DFT results

compound & theory & remark & electron barrier height [eV] & hole barrier height [eV] \\
\hline
LaTe (100)/MgPSe$_3$ (0001) interface & r2SCAN+rVV10 with HSE06 band edges & this method failed a lab check: a barrier's change between two metals on one substrate & 0.75 & 2.26 \\